At the r2SCAN level, BaMnSi2S6 [C2/c] shows a bulk over shear modulus of 1.86, a longitudinal sound speed of 5.15 km/s, a transverse sound speed of 2.88 km/s, a mean sound speed of 3.21 km/s, a Debye temperature of 337 K and a minimum lattice thermal conductivity of 0.76 W/(m K).
According to r²SCAN with HSE06 band edges, an In-on-Cu antisite defect (In(Cu)) in copper indium aluminum sulfide Cu2InAlS4 [No. 82] (growth environment most conducive to this defect, lattice site 2c (0, 0.5, 0.25)) has a formation energy with Fermi level at valence band top (charge +2) of -0.82 eV, a formation energy with Fermi level at valence band top (charge 0) of 1.91 eV, a formation energy with Fermi level at valence band top (charge -1) of 4.23 eV and a formation energy with Fermi level at valence band top (charge -2) of 6.54 eV.
At the PBEsol level, B4P2AsSb [No. 25] (remark: doubtful) shows a mean electronic relative permittivity of 10.40, a mean lattice thermal conductivity at 300 K of 178.9 W/(m K), a mean lattice thermal conductivity at 300 K with a single isotope of each element of 213.6 W/(m K) and a long-wavelength refractive index (mean over directions) of 3.226.
According to r2SCAN, a (010)-oriented surface of CoIrZn6 intermetallic [No. 25] (CoZn-terminated, with 2 Zn beneath and, on the other side, terminated by 2 Zn, with IrZn beneath) has a mean surface energy of 1.43 J/m² and a mean tensile surface stress averaged over directions of 1.5 N/m.
According to PBEsol, TaV3Ir2Co4 [Amm2] has a density of states within about 0.4 eV of the Fermi level of 0.955 states/eV per atom.
At the r²SCAN + SOC level, holes in BaIn2(P2O7)2 [C2/c] (remark: The holes are so heavy that they may hop rather than move in bands, which the calculation assumes) shows a Seebeck coefficient at 900 K (doping 1e+18 per cm³) of 794 μV/K, a Seebeck coefficient at 900 K (doping 1e+19 per cm³) of 596 μV/K, a Seebeck coefficient at 900 K (doping 1e+20 per cm³) of 397 μV/K and a Seebeck coefficient at 900 K (doping 1e+21 per cm³) of 197 μV/K.
According to r2SCAN, NbW3Mo6 intermetallic [No. 11] has a states at the Fermi level of 0.51 per eV per atom.
At the r2SCAN level, the lanthanum chromium sulfide LaCrS3 [No. 62] (T = 600 K) shows a frequency below which heat is carried in 100 nm grains (50%) of 76 cm-1 and a frequency below which heat is carried in 100 nm grains (90%) of 188 cm-1.